First-principles data

## Li8MnO6 [R-3]
r2SCAN+U shifted to the HSE06 gap results
zero-frequency electronic refractive index: 1.90
high-frequency dielectric constant: 3.60
RI at 589 nm: 1.96
birefringence in the long-wavelength limit: 0.029
optical anisotropy Δn (589 nm): 0.034
V_d: 20

## LiNd6O4(BO3)3F2 [C2/c]
r2SCAN shifted to the HSE06 gap results
zero-frequency electronic refractive index: 1.82
high-frequency dielectric constant: 3.31
RI at 589 nm: 1.84
birefringence in the long-wavelength limit: 0.028
optical anisotropy Δn (589 nm): 0.029
V_d: 52

## Ac3Re2O10 [C2/m]
r2SCAN shifted to the HSE06 gap results
zero-frequency electronic refractive index: 2.51
high-frequency dielectric constant: 6.30
RI at 589 nm: 2.17
birefringence in the long-wavelength limit: 0.455
optical anisotropy Δn (589 nm): 0.256
photon energy at which the direct absorption coefficient reaches 1 μm⁻¹: 1.40 eV

## Tl3TeO3F3 [R3m]
r2SCAN shifted to the HSE06 gap results
zero-frequency electronic refractive index: 1.94
high-frequency dielectric constant: 3.77
RI at 589 nm: 2.00
birefringence in the long-wavelength limit: 0.032
optical anisotropy Δn (589 nm): 0.033
V_d: 20

## Li2HgPuCl8 [P2/m]
r2SCAN+rVV10 shifted to the HSE06 gap results
zero-frequency electronic refractive index: 1.91
high-frequency dielectric constant: 3.66
RI at 589 nm: 2.01
birefringence in the long-wavelength limit: 0.137
optical anisotropy Δn (589 nm): 0.210
photon energy at which the direct absorption coefficient reaches 1 μm⁻¹: 2.29 eV

## β-GaO(OH) [Pmn2_1]
r2SCAN shifted to the HSE06 gap results
zero-frequency electronic refractive index: 1.84
high-frequency dielectric constant: 3.37
RI at 589 nm: 1.86
birefringence in the long-wavelength limit: 0.012
optical anisotropy Δn (589 nm): 0.012
V_d: 58
observed: GaO(OH) (orthorhombic, Pnma): refractive index 1.84

## geikielite (MgTiO3)
r2SCAN shifted to the HSE06 gap results
zero-frequency electronic refractive index: 2.05
high-frequency dielectric constant: 4.21
RI at 589 nm: 2.10
birefringence in the long-wavelength limit: 0.167
optical anisotropy Δn (589 nm): 0.185
V_d: 30
observed: refractive index 2.19 (geikielite (hexagonal), mean index)

## C18H15Cl6NO5 [P1]
r2SCAN+rVV10 shifted to the HSE06 gap results
zero-frequency electronic refractive index: 1.77
high-frequency dielectric constant: 3.12
RI at 589 nm: 1.81
birefringence in the long-wavelength limit: 0.332
optical anisotropy Δn (589 nm): 0.381
V_d: 24

## Ca2TiTaO6 [P2_1/m]
r2SCAN+U shifted to the HSE06 gap results
zero-frequency electronic refractive index: 2.14
high-frequency dielectric constant: 4.58
RI at 589 nm: 2.32
birefringence in the long-wavelength limit: 0.099
optical anisotropy Δn (589 nm): 0.257
photon energy at which the direct absorption coefficient reaches 1 μm⁻¹: 2.18 eV

## SrSnCl4 [I-4m2]
r2SCAN+rVV10 shifted to the HSE06 gap results
zero-frequency electronic refractive index: 1.92
high-frequency dielectric constant: 3.67
RI at 589 nm: 2.06
birefringence in the long-wavelength limit: 0.139
optical anisotropy Δn (589 nm): 0.267
photon energy at which the direct absorption coefficient reaches 1 μm⁻¹: 2.72 eV

## Cs2RbMnCl6 [I4/mmm]
r2SCAN+U+rVV10 shifted to the HSE06 gap results
zero-frequency electronic refractive index: 1.73
high-frequency dielectric constant: 2.98
RI at 589 nm: 1.71
birefringence in the long-wavelength limit: 0.116
optical anisotropy Δn (589 nm): 0.129
photon energy at which the direct absorption coefficient reaches 1 μm⁻¹: 1.77 eV

## Cr3SCl7 [P3m1]
r2SCAN+U+rVV10 shifted to the HSE06 gap results
zero-frequency electronic refractive index: 2.11
high-frequency dielectric constant: 4.43
RI at 589 nm: 2.20
birefringence in the long-wavelength limit: 0.120
optical anisotropy Δn (589 nm): 0.147
V_d: 14

## Cs3Ca2At2Cl5 [I4/mmm]
r2SCAN+rVV10 shifted to the HSE06 gap results
zero-frequency electronic refractive index: 1.78
high-frequency dielectric constant: 3.16
RI at 589 nm: 1.82
birefringence in the long-wavelength limit: 0.024
optical anisotropy Δn (589 nm): 0.028
V_d: 29

## Ag2HgGeF8 [P2/m]
r2SCAN shifted to the HSE06 gap results
zero-frequency electronic refractive index: 1.60
high-frequency dielectric constant: 2.55
RI at 589 nm: 1.62
birefringence in the long-wavelength limit: 0.111
optical anisotropy Δn (589 nm): 0.135
V_d: 25

## xonotlite (Ca6Si6O17(OH)2) [P-1]
r2SCAN shifted to the HSE06 gap results
zero-frequency electronic refractive index: 1.58
high-frequency dielectric constant: 2.51
RI at 589 nm: 1.60
birefringence in the long-wavelength limit: 0.008
optical anisotropy Δn (589 nm): 0.008
V_d: 69
observed: Ca6Si6O17(OH)2 (xonotlite): refractive index 1.583 (at 589 nm, single listed index), size of the birefringence 0.01 (single crystal, at 589 nm)

## Li2SrPuBr8 [P-1]
r2SCAN+rVV10 shifted to the HSE06 gap results
zero-frequency electronic refractive index: 1.87
high-frequency dielectric constant: 3.51
RI at 589 nm: 2.02
birefringence in the long-wavelength limit: 0.090
optical anisotropy Δn (589 nm): 0.166
photon energy at which the direct absorption coefficient reaches 1 μm⁻¹: 2.12 eV